Computed values

Cu7Ni2 (space group P-62m, No. 189) | PET-OMat-S (machine-learned potential) | elastic stiffness constant C44: 17.28 GPa | ν_VRH: 0.379